SnGeSe2 in Cmc2_1
functional: rev-vdW-DF2
volume of the conventional unit cell: 410.9 Å³
number of formula units Z: 4
volume per atom: 25.68 Å³

Eu2AlTaO6 in R-3
functional: PBE
volume of the conventional unit cell (hexagonal axes, 30 atoms): 360.0 Å³

niobium tungsten molybdenum carbide (NbW2MoC4) in Cmm2
functional: HSE12s+SOC
volume of the conventional unit cell: 166.9 Å³
number of atoms in the cell: 16

aluminum zirconium molybdenum sulfide (AlZrMoS5) in R-3m
functional: r2SCAN+rVV10
volume of the conventional unit cell (hexagonal axes): 3792 Å³
number of formula units Z: 24

cesium thorium gold telluride (Cs2ThAu2Te4) in C2/m
functional: PET-MAD-S 1.6 (machine-learned potential)
volume of the conventional unit cell (18 atoms): 707.1 Å³

IrSn8 intermetallic in P-62m
functional: vdW-DF2
volume of the conventional unit cell: 282.6 Å³
number of formula units Z: 1

BaAgI2Br in C2
functional: HSE06
volume of the conventional unit cell (20 atoms): 800.0 Å³

lanthanum aluminum hydride (LaAlH6) in R-3m
functional: PBEsol
volume of the conventional unit cell (hexagonal axes, Z = 3): 224.0 Å³
volume per atom: 9.334 Å³

high quartz (SiO2)
functional: PBE+D3(BJ)
volume of the conventional unit cell (Z = 3): 124.6 Å³

CaScRh2 intermetallic in Fm-3m
functional: r2SCAN
volume of the conventional unit cell: 284.2 Å³
number of atoms in the cell: 16

LiBiGe3Te5 in R3m
functional: r2SCAN+rVV10
volume of the conventional unit cell (hexagonal axes, Z = 3): 835.2 Å³

gallium telluride (Ga2Te3) in I4_1md
functional: PET-OMat-S (machine-learned potential)
volume of the conventional unit cell: 745.0 Å³
number of atoms in the cell: 20

Sr2AgSn intermetallic in C2
functional: r2SCAN+D3(BJ)-ATM
volume of the conventional unit cell (Z = 2): 260.9 Å³

Y4Al2O9 in P21/c
functional: PBE0
volume of the conventional unit cell (Z = 4): 811.8 Å³

Ru2CuZn intermetallic in P4mm
functional: HSE06
volume of the conventional unit cell: 52.40 Å³
number of atoms in the cell: 4

W2IrCo intermetallic in Pmmm
functional: WC
volume of the conventional unit cell (Z = 1): 55.67 Å³
volume per atom: 13.92 Å³

InGa2As2P in Cm
functional: PBEsol
volume of the conventional unit cell: 282.9 Å³
number of formula units Z: 2
volume per atom: 23.58 Å³

Al6Te2S in C2/m
functional: PBEsol
volume of the conventional unit cell: 371.7 Å³
number of formula units Z: 2

SnGeSSe3 in Pm
functional: r2SCAN+D3(BJ)
volume of the conventional unit cell (12 atoms): 285.9 Å³
volume per atom: 23.83 Å³

LaIr3 intermetallic in R-3m
functional: PBE
volume of the conventional unit cell (hexagonal axes): 677.2 Å³
number of atoms in the cell: 36

barium hafnium vanadium sulfide (Ba2HfVS6) in Fm-3m
functional: r2SCAN
volume of the conventional unit cell (Z = 4): 922.0 Å³

LaGeAl in P-6m2
functional: PET-OMat-S (machine-learned potential)
volume of the conventional unit cell (Z = 1): 71.02 Å³
volume per atom: 23.67 Å³

CsGeI3 in P4/mbm
functional: LDA
remark: doubtful: differences from other cells or methods may come from unequal k-meshes, smearings or other settings
volume of the conventional unit cell: 389.6 Å³
number of formula units Z: 2
volume per atom: 38.96 Å³

La3Ir7Zn2 intermetallic in R-3m
functional: r2SCAN
volume of the conventional unit cell (hexagonal axes, Z = 3): 655.2 Å³
volume per atom: 18.20 Å³